At the PET-OMAD-S+D3(BJ) (machine-learned potential) level, CuAu-I ordered InGaAs2 in P-4m2 shows a volume of the conventional unit cell of 98.48 Å³ and a number of atoms in the cell of 4.